Computed values

tetragonal Pd5InTe (palladium indium telluride) (space group P4/mmm, #123) was studied in DFT (r2SCAN), where its formation energy relative to the convex hull equals 2 meV atom⁻¹, its cohesive energy per atom equals 4.04 eV atom⁻¹, its electronic DOS g(EF) equals 0.40 per eV per atom, its unenhanced Sommerfeld coefficient γ equals 6.65 mJ/(mol K²), its mass per unit volume equals 10.47 g cm⁻³ and its SOC-corrected formation energy equals -0.433 eV atom⁻¹.

orthorhombic CaCu2In5 intermetallic (space group Immm, #71) was studied in DFT (r2SCAN), where its formation energy relative to the convex hull equals 63 meV atom⁻¹, its cohesive energy per atom equals 2.94 eV atom⁻¹, its electronic DOS g(EF) equals 0.26 per eV per atom, its unenhanced Sommerfeld coefficient γ equals 4.88 mJ/(mol K²) and its mass per unit volume equals 6.90 g cm⁻³.

tetragonal Ni4PdAl5 intermetallic (space group P4/mmm, #123) was studied in DFT (r2SCAN), where its formation energy relative to the convex hull equals 13 meV atom⁻¹, its cohesive energy per atom equals 4.78 eV atom⁻¹, its electronic DOS g(EF) equals 0.38 per eV per atom, its unenhanced Sommerfeld coefficient γ equals 9.1 mJ/(mol K²) and its mass per unit volume equals 6.46 g cm⁻³.

Rh2SiSb (space group P21/m) was studied in DFT (r2SCAN), where its formation energy relative to the convex hull equals 73 meV atom⁻¹, its cohesive energy per atom equals 5.18 eV atom⁻¹, its electronic DOS g(EF) equals 0.17 per eV per atom, its unenhanced Sommerfeld coefficient γ equals 1.64 mJ/(mol K²), its mass per unit volume equals 9.01 g cm⁻³ and its SOC-corrected formation energy equals -0.647 eV atom⁻¹.

orthorhombic Mg3Ag intermetallic (space group Pmmn, #59) was studied in DFT (r2SCAN), where its formation energy relative to the convex hull equals 24 meV atom⁻¹, its cohesive energy per atom equals 2.11 eV atom⁻¹, its electronic DOS g(EF) equals 0.31 per eV per atom, its unenhanced Sommerfeld coefficient γ equals 2.88 mJ/(mol K²) and its mass per unit volume equals 3.79 g cm⁻³.

Within DFT (r2SCAN), rhombohedral RhPtCu2 intermetallic (space group R-3m, #166) is found to have a formation energy relative to the convex hull of 74 meV atom⁻¹, a cohesive energy per atom of 4.78 eV atom⁻¹, an electronic DOS g(EF) of 0.89 per eV per atom, an unenhanced Sommerfeld coefficient γ of 8.44 mJ/(mol K²), a mass per unit volume of 13.32 g cm⁻³ and a SOC-corrected formation energy of -0.048 eV atom⁻¹.

Within DFT (r2SCAN), orthorhombic Y2Pt4Al3 intermetallic (space group Cmce, #64) is found to have a formation energy relative to the convex hull of 0.0 meV atom⁻¹, a cohesive energy per atom of 5.89 eV atom⁻¹, an electronic DOS g(EF) of 0.48 per eV per atom, an unenhanced Sommerfeld coefficient γ of 10.08 mJ/(mol K²), a mass per unit volume of 10.8 g cm⁻³ and a SOC-corrected formation energy of -1.238 eV atom⁻¹.

Within DFT (r2SCAN), monoclinic Pd8Si2Se (space group C2/m, #12) is found to have a formation energy relative to the convex hull of 25 meV atom⁻¹, a cohesive energy per atom of 4.55 eV atom⁻¹, an electronic DOS g(EF) of 0.32 per eV per atom, an unenhanced Sommerfeld coefficient γ of 8.4 mJ/(mol K²) and a mass per unit volume of 9.91 g cm⁻³.

Hf3Ag (space group Pm-3n) was studied in DFT (r2SCAN), where its formation energy relative to the convex hull equals 151 meV atom⁻¹, its cohesive energy per atom equals 5.42 eV atom⁻¹, its electronic DOS g(EF) equals 0.96 per eV per atom, its unenhanced Sommerfeld coefficient γ equals 9.04 mJ/(mol K²), its mass per unit volume equals 13.01 g cm⁻³ and its SOC-corrected formation energy equals 0.075 eV atom⁻¹.

cubic YZr3N4 (yttrium zirconium nitride) (space group Pm-3m, #221) was studied in DFT (r2SCAN), where its formation energy relative to the convex hull equals 51 meV atom⁻¹, its cohesive energy per atom equals 6.96 eV atom⁻¹, its electronic DOS g(EF) equals 0.28 per eV per atom, its unenhanced Sommerfeld coefficient γ equals 5.20 mJ/(mol K²) and its mass per unit volume equals 6.90 g cm⁻³.

orthorhombic MgZr5Ir6 intermetallic (space group Immm, #71) was studied in DFT (r2SCAN), where its formation energy relative to the convex hull equals 72 meV atom⁻¹, its cohesive energy per atom equals 6.93 eV atom⁻¹, its electronic DOS g(EF) equals 0.62 per eV per atom, its unenhanced Sommerfeld coefficient γ equals 17.5 mJ/(mol K²), its mass per unit volume equals 13.1 g cm⁻³ and its SOC-corrected formation energy equals -0.841 eV atom⁻¹.

Within DFT (r2SCAN), orthorhombic La2CoIr intermetallic (space group Amm2, #38) is found to have a formation energy relative to the convex hull of 163 meV atom⁻¹, a cohesive energy per atom of 5.28 eV atom⁻¹, an electronic DOS g(EF) of 0.64 per eV per atom, an unenhanced Sommerfeld coefficient γ of 6.08 mJ/(mol K²), a mass per unit volume of 9.05 g cm⁻³ and a SOC-corrected formation energy of -0.340 eV atom⁻¹.

tetragonal MgRh2Sn intermetallic (space group P4/mmm, #123) was studied in DFT (r2SCAN), where its formation energy relative to the convex hull equals 32 meV atom⁻¹, its cohesive energy per atom equals 4.60 eV atom⁻¹, its electronic DOS g(EF) equals 0.26 per eV per atom, its unenhanced Sommerfeld coefficient γ equals 2.44 mJ/(mol K²), its mass per unit volume equals 9.30 g cm⁻³ and its SOC-corrected formation energy equals -0.631 eV atom⁻¹.

Within DFT (r2SCAN), monoclinic La2Cu2Au intermetallic (space group C2/m, #12) is found to have a formation energy relative to the convex hull of 64 meV atom⁻¹, a cohesive energy per atom of 4.23 eV atom⁻¹, an electronic DOS g(EF) of 0.75 per eV per atom, an unenhanced Sommerfeld coefficient γ of 8.80 mJ/(mol K²), a mass per unit volume of 8.40 g cm⁻³ and a SOC-corrected formation energy of -0.428 eV atom⁻¹.

monoclinic La3Pt3Ga intermetallic (space group C2/m, #12) was studied in DFT (r2SCAN), where its formation energy relative to the convex hull equals 50 meV atom⁻¹, its cohesive energy per atom equals 5.68 eV atom⁻¹, its electronic DOS g(EF) equals 0.68 per eV per atom, its unenhanced Sommerfeld coefficient γ equals 11.20 mJ/(mol K²), its mass per unit volume equals 10.55 g cm⁻³ and its SOC-corrected formation energy equals -1.133 eV atom⁻¹.

Within DFT (r2SCAN), tetragonal La2RhAu3Ge4 (lanthanum rhodium gold germanide) (space group P-4m2, #115) is found to have a formation energy relative to the convex hull of 59 meV atom⁻¹, a cohesive energy per atom of 4.58 eV atom⁻¹, an electronic DOS g(EF) of 0.54 per eV per atom, an unenhanced Sommerfeld coefficient γ of 12.7 mJ/(mol K²), a mass per unit volume of 10.24 g cm⁻³ and a SOC-corrected formation energy of -0.697 eV atom⁻¹.